DFT results

compound, symmetry, functional, result
zinc-blende mercury(II) selenide, -, r2SCAN, unit cell volume (8 atoms) 237.0 Å³
monoclinic Ag2Ta2Se5 (silver tantalum selenide), #11, r²SCAN+rVV10, cell volume V (Z = 4) 796.3 Å³
triclinic As2SSe3Sr, #1, TM, conventional cell volume 191.6 Å³; number of formula units Z 1; volume per atom 27.37 Å³
orthorhombic KTlCl (potassium thallium chloride), #63, r²SCAN+rVV10, unit cell volume 749.3 Å³; number of atoms in the cell 24
B2 LuIr, Pm-3m, PET-OMAD-S (machine-learned potential), unit cell volume (2 atoms) 36.50 Å³
tetragonal titanium nickelide (TiNi), #123, PBE, cell volume (2 atoms) 27.21 Å³
rhombohedral ZnTaSb2 (zinc tantalum antimonide), #160, PBE, cell volume V (hexagonal axes) 364.0 Å³; number of formula units Z 3
tetragonal HfZr4N5 (hafnium zirconium nitride), #139, PBEsol, unit cell volume 234.2 Å³; number of formula units Z 2